First-principles data

DFT-r2SCAN run on non-crystalline Fe66Zr18B16 (remark: a learned potential made the glass) finished: harmonic lattice specific heat C_V at 500 K = 0.432 J/(g K), harmonic lattice specific heat C_V at 600 K = 0.439 J/(g K)